Computed values

monoclinic SiBiP (space group Cc, no. 9) was studied in r2SCAN+rVV10, where its plasma frequency equals 5.13 eV, its rms Fermi velocity equals 13.9 ×10⁵ m/s, its resistivity times mean free path equals 26.0 ×10⁻¹⁶ Ω m², its lowest plasma frequency equals 0.37 eV, its highest plasma frequency equals 6.55 eV and its resistivity times mean free path along best axis equals 16.3 ×10⁻¹⁶ Ω m².
orthorhombic NaTaN2 (space group Pmmn, no. 59) was studied in r2SCAN+rVV10, where its formation energy equals -1.11 eV per atom.
Within r2SCAN with HSE06 band edges, H(i) in monoclinic Ca3ZrSi2O9 (space group P21/c, no. 14) (in the growth that favours it most) is found to have a formation energy with Fermi level in mid gap of 1.05 eV.
tetragonal Na4Li2SnO5 (space group I4mm, no. 107) was studied in DFT-HSE06, where its calculated least direct gap equals 4.02 eV, its calculated band gap with spin-orbit coupling equals 4.02 eV and its calculated least direct gap with spin-orbit coupling equals 4.02 eV.
Within BEEF-vdW, triclinic Pd2Cu13 (space group P-1, no. 2) is found to have a density of states within about 0.4 eV of the Fermi level of 0.315 states/eV per atom.
Within r2SCAN + spin-orbit coupling, tetragonal NiRuRh6 (space group P4/mmm, no. 123) is found to have an orbital moments (spins along a, Ni) of 0.061 μB.
monoclinic Hf5ZrN4 (space group C2/m, no. 12) was studied in DFT-r2SCAN, where its states at Fermi level with spin-orbit coupling equals 0.43 per eV per atom and its cohesive energy with spin-orbit coupling equals 7.02 eV/atom.
Negative charge carriers (e⁻) in tetragonal gallium sesquitelluride (space group I41md, no. 109) was studied in r2SCAN + spin-orbit coupling (remark: The undoped crystal's own electrons and holes change the coefficient by 10 μV/K or more up to 10¹⁸ per cm³ at 900 K, and the second set's often at heavier doping and lower temperature too. Those values hang on the gap, and on giving electrons and holes the same relaxation time. r2SCAN usually makes a gap too narrow. HSE06 gives these bands a gap of 1.41 eV), where its highest power factor over relaxation time (300 K) equals 12 ×10¹⁰ W/(m K² s), its highest power factor over relaxation time (600 K) equals 29 ×10¹⁰ W/(m K² s) and its highest power factor over relaxation time (900 K) equals 39 ×10¹⁰ W/(m K² s).
Within r2SCAN+rVV10, L12 Ni3Si (100) on a trigonal CaMg2N2 (10-11) substrate is found to have a shortest distance across of 1.86 Å and an interface dipole of 2.81 eV.
orthorhombic Pd2CuSn (space group Pmmn, no. 59) was studied in DFT-r2SCAN, where its mean Bader basin volume (Pd) equals 16.8 Å³, its mean Bader basin volume (Cu) equals 11.9 Å³ and its mean Bader basin volume (Sn) equals 15.9 Å³.
rhombohedral Mg2Fe3Ga (space group R-3m, no. 166) was studied in PBEsol+SOC, where its density of states within about 0.2 eV of the Fermi level equals 0.913 states/eV per atom, its largest spin moment on one atom equals 2.051 μB and its largest orbital moment on one atom, in size equals 0.048 μB.
Within DFT-r2SCAN, hexagonal CaLa4Si3O13 (space group P63, no. 173) is found to have an electrons per atom (filled shells, O 2p) of 5.0 and a band centre from the valence band top (filled shells, O 2p) of -2.04 eV.
Li2GaH5 (space group I41/amd) was studied in DFT-HSE06, where its calculated band gap equals 4.62 eV.
Within r2SCAN+rVV10 with HSE06 band edges, Ni on Cd's site in zinc-blende CdSe (space group F-43m) (in the growth that favours it most) is found to have a formation energy with Fermi level in mid gap of 0.66 eV.
Within DFT-r2SCAN, Au2In (space group Cmc21) is found to have a reflectance (450 nm) of 76 %, a reflectance (550 nm) of 79 %, a reflectance (633 nm) of 79 % and a reflectance (650 nm) of 78 %.
Within DFT-r2SCAN, cubic Ra2GdOsO6 (space group Fm-3m, no. 225) is found to have a formation energy of -2.67 eV per atom.
Within BLYP, antifluorite diberyllium boride is found to have an isotropic shear modulus of 114 GPa, an isotropic Young's modulus of 270 GPa, an isotropic Poisson's ratio of 0.183, an elastic constant C11 of 257 GPa, an elastic constant C12 of 84.4 GPa and an elastic constant C13 of 84.4 GPa. As measured, it has a shear modulus of 123 GPa (ceramic, ultrasonic velocity).
rhombohedral BaGeF6 (10-10) covered by rock-salt NdTe (100) was studied in r2SCAN+rVV10 with HSE06 band edges (remark: this method failed a lab check: a barrier's change between two metals on one substrate; 4f levels left out), where its electron barrier equals 0.42 eV and its hole barrier equals 8.13 eV.
Within DFT-HSE06, monoclinic Na3RhO4 (space group P2/c, no. 13) is found to have a calculated band gap of 0.90 eV.
Mn(i) in wurtzite aluminium nitride was studied in DD-RSH-CAM, where its relaxation energy (hole capture at charge +1) equals 0.71 eV, its mean phonon energy (hole capture at charge +1) equals 95 meV and its lower bound on the Huang Rhys factor (hole capture at charge +1) equals 7.5.
monoclinic NaCa2ScTe4 (space group P2/m, no. 10) was studied in r2SCAN+rVV10, where its electron mass (along b) equals 0.32 m_e, its electron mass (along [101]) equals 0.43 m_e and its electron mass (along [10−1]) equals 9.9 m_e.
monoclinic Mg3(BO3)(OH)2F (space group Pm, no. 6) was studied in DFT-r2SCAN, where its electron effective mass equals 0.80 electron masses.
RhPt3 (space group Pm-3m) was studied in DFT-r2SCAN, where its log moment slope with log volume equals 9.15 and its hydrostatic bulk modulus equals 242 GPa.
Al on Hf's site next to Ba on Hf's site in monoclinic HfO2 (space group P21/c) was studied in DFT-HSE06 (remark: the host may rearrange around Al_Hf–Ba_Hf(0); the host may rearrange around Ba_Hf(0)), where its binding energy (positive if they attract) (Al_Hf(0) + Ba_Hf(0) → Al_Hf–Ba_Hf(0)) equals 2.05 eV.
Within r2SCAN with HSE06's shift, amorphous GaZnOx (Ga:Zn = 63:37) (remark: a learned potential made the glass) is found to have a refractive index at 633 nm of 1.914.
The (10-11) facet of rhombohedral Sc4PtAg2In (space group R-3m, no. 166) (Sc termination above Ag, Sc and Pt) was studied in DFT-r2SCAN, where its work function equals 3.42 eV.
rhombohedral RbAg2RhF6 (space group R-3, no. 148) (+0.8% biaxial strain in the (11-20) plane) was studied in DFT-r2SCAN, where its lowest optical phonon at the zone centre (negative if imaginary) equals 60.77 cm⁻¹, its mean electronic relative permittivity equals 2.820 and its long-wavelength refractive index (mean over directions) equals 1.679.
CsPuSnTe3 (space group P21/m) was studied in r2SCAN+rVV10, where its sizes of spin moments (with spin-orbit coupling, Pu) equals 4.76 μB and its net spin moment (with spin-orbit coupling) equals 4.85 μB per formula unit.
Within DFT-r2SCAN, In3AlN2Sb2 (space group Pmm2) is found to have a lowest optical phonon at the zone centre (negative if imaginary) of 23.44 cm⁻¹.
K(i) in orthorhombic KNaS (space group Pnma, no. 62) (in the growth that favours it most) was studied in r2SCAN with HSE06 band edges, where its formation energy with Fermi level at valence band top (charge 0) equals 2.79 eV.
Within DFT-r2SCAN, tetragonal Cu2NiGe (space group I4/mmm, no. 139) is found to have a shear modulus of 49.1 GPa, a Young's modulus of 134 GPa, a Poisson ratio of 0.37, a density of 9.06 g/cm³, a hydrostatic bulk modulus of 166 GPa and a universal anisotropy index of 2.5.
Within DFT-r2SCAN, the (10-2) facet of triclinic CaZrGeO5 (space group P-1, no. 2) (O termination above O and O) is found to have a calculated gap at face of 3.10 eV.